Computed values

Within r2SCAN meta-GGA, Mo2Al (space group No. 63) is found to have a formation enthalpy of -0.14 eV per atom.

Within r2SCAN meta-GGA, Sr2GdOsO6 (space group P21/c) is found to have a formation enthalpy of -2.70 eV per atom.

KLi2Bi (space group No. 59) was studied in PBEsol+D3(BJ), where its formation enthalpy equals -0.51 eV per atom.

ScHf (space group No. 51) was studied in r2SCAN meta-GGA, where its formation enthalpy equals 0.04 eV per atom.

Y2PdN2 (space group No. 139) was studied in r2SCAN meta-GGA, where its formation enthalpy equals -1.56 eV per atom.

Sc2InAuSe4 (space group P2/m) was studied in PET-MAD-S 1.6 (machine-learned potential), where its formation enthalpy equals -1.14 eV per atom.

CeAgCl5 (space group No. 15) was studied in r2SCAN+rVV10, where its formation enthalpy equals -1.79 eV per atom.

Within r2SCAN+rVV10, C6H4BrHgNO2 (space group No. 15) is found to have a formation enthalpy of -0.28 eV per atom.